## Nb5Ag2 (I4/mmm)
PET-OMat-S (machine-learned potential) results
volume: 18.2 A^3/atom

## Be2InSbN4 (Pmn21)
r2SCAN results
volume: 11.1 A^3/atom

## Y5O7 (C2/m), +4.5% [010] uniaxial strain
HSE06 results
volume: 13.9 A^3/atom

## ordered K0.5Li0.5CuBr2 (I222)
HISS results
volume: 28.6 A^3/atom